{"compound": "Cs₄F₅Tl", "space_group": "I4", "method": "HSE06", "calculated least direct gap [eV]": 5.99, "calculated band gap with spin-orbit coupling [eV]": 5.55, "calculated least direct gap with spin-orbit coupling [eV]": 5.62}